Computed values

- MnIr3Ga2 (P-3m1): r2SCAN meta-GGA maximum local magnetic moment 3.83 μ_B, volume magnetization μ0M 0.00 T, Fermi-level spin polarization magnitude 0.00 %, ferromagnetic stabilization energy relative to the lowest competing magnetic order -33 meV per magnetic atom